DFT results

Nb4MgO10 (No. 1) was studied in AMSET without the carriers' screening of phonons (r²SCAN's bands fitted to HSE06's, with spin-orbit coupling), where its fraction of hole scattering due to polar phonons in the pure crystal at 600 K equals 87 %, its ratio of the maximum p-type power factor along the best axis to the worst-axis power factor at the same carrier concentration (AMSET, 600 K) equals 9.1, its p-type PF_max (AMSET, best axis, 600 K) equals 6.5 μW/(cm K²), its hole conductivity σp from AMSET (10¹⁹ holes/cm³, 600 K) equals 2 S/cm and its μp from AMSET at 600 K and 10¹⁹ holes/cm³ equals 1 cm² V⁻¹ s⁻¹.

AgCuZnSiTe4 (I-4) was studied in AMSET without the carriers' screening of phonons (r²SCAN's bands fitted to HSE06's, with spin-orbit coupling), where its fraction of hole scattering due to polar phonons in the pure crystal at 600 K equals 93 %, its ratio of the maximum p-type power factor along the best axis to the worst-axis power factor at the same carrier concentration (AMSET, 600 K) equals 1.1, its p-type PF_max (AMSET, best axis, 600 K) equals 22.4 μW/(cm K²), its hole conductivity σp from AMSET (10¹⁹ holes/cm³, 600 K) equals 104 S/cm and its μp from AMSET at 600 K and 10¹⁹ holes/cm³ equals 65 cm² V⁻¹ s⁻¹.